crystal; space group; case; theory; calculated VBM–CBM gap [eV]
BaCaNi; P21/m; -1% uniaxial strain along [100]; DFT-HSE06; 0.00
MnMo2S4; C2/m, no. 12; -; DFT-HSE06; 1.09
Fe8Sn; I4/mmm, no. 139; -; DFT-HSE06; 0.00
InGaCl6; C2, no. 5; -; DFT (LDA); 3.42
BaGeSi3O9; P-6c2, no. 188; -; DFT-HSE06; 6.00
Cs2B12Br12; R-3, no. 148; -; DFT-HSE06; 3.89
C2H6N8O4; P-1, no. 2; -; DFT-HSE06; 3.86
CsGaSbH; P3m1; -; DD-RSH-CAM; 1.22
YAgOS; R-3m, no. 166; -; DSH+SOC; 2.58
Zn3Al; R-3m, no. 166; fixed Au3Al cell; DFT (LDA); 0.00
AuInTe2; P21; (100) surface, 20.5 Å film; DFT-HSE06; 0.87
GeTa2O6; P1, no. 1; -; r²SCANh; 3.15
SrAg2S2; P-3m1, no. 164; -; GW (G0W0@r²SCAN); 1.94
C16H11BrO; Pc, no. 7; -; DFT-HSE06; 2.79
TaIrRh; P6_3/mmc, no. 194; (10-10) surface, 11.4 Å thin film; DFT-HSE06; 0.00
CdGa2SiO6; C2/c, no. 15; -; DFT-HSE06; 4.01
Hg2PuCl8; P-1, no. 2; -; DFT-HSE06; 2.10
RbAg2F3; Pmmn, no. 59; -; DFT-r2SCAN; 0.72
LuTiN2; R-3m, no. 166; -; DFT-HSE06; 0.00
NaZnSnAs; P2_12_12_1, no. 19; -; DFT-HSE06; 0.64
BiTe; Fm-3m, no. 225; (001) in-plane biaxial strain of -0.75%; PBEsol+SOC; 0.00
C15H12FN3O; P2_1, no. 4; -; DFT-HSE06; 3.68
Sb8Se3S9; P-1, no. 2; -; DFT-HSE06; 1.68
CoFe7; Fm-3m, no. 225; -; optB86b-vdW; 0.00